When silicon carbide (SiC) (space group P3m1, trigonal) is calculated with r2SCAN, the unit cell volume (Z = 5) is 103.3 Å³ and the volume per atom is 10.33 Å³. When Sr2RhNiSi2 (space group P-4m2, tetragonal) is calculated with r2SCAN, the unit cell volume is 143.8 Å³ and the number of atoms in the cell is 6. We ran r2SCAN on V6NiPd (space group Pm-3, cubic) and found that its unit cell volume (8 atoms) is 105.0 Å³. We ran r²SCAN+U on Tl3Cu2CrF9 (space group C2/m, monoclinic) and found that its unit cell volume is 436.8 Å³ and its number of formula units Z is 2.